Calculated properties

Compound & Symmetry & Method & Remark & Result \\
\hline
KIBr & C2/m & HSE & - & volume of the conventional unit cell 574.6 Å³; number of formula units Z 4 \\
berlinite (AlPO4) & P3121 & PET-OMat-S+D3(BJ) (machine-learned potential) & - & unit cell volume 232.9 Å³; number of atoms in the cell 18 \\
CoGaO3 & Cmcm & PBE+U & - & cell volume V 209.8 Å³; number of formula units Z 4; volume per atom 10.49 Å³ \\
Pd5Li2Sb & I4/mmm & GGA-PBEsol & - & conventional cell volume (Z = 2) 228.0 Å³; volume per atom 14.25 Å³ \\
cubic hafnium oxide & Fm-3m, cubic & r²SCAN & doubtful & unit cell volume 129.4 Å³; number of formula units Z 4; volume per atom 10.79 Å³ \\
TiW2 & Fd-3m & AM05 & - & conventional cell volume (24 atoms) 399.8 Å³ \\
MoPt2Co & P4/mmm, tetragonal & DFT-LDA & - & volume of the conventional unit cell 54.51 Å³; number of formula units Z 1 \\
Zr3GeC2 & P63/mmc & r²SCAN & - & unit cell volume 185.2 Å³; number of atoms in the cell 12 \\